Computed values

crystal, space group, system, theory, surface electron affinity χ [eV]
MgZnSe2, R3m, "(11-20) surface, 8.2 Å film", PBE+D3(BJ), 3.67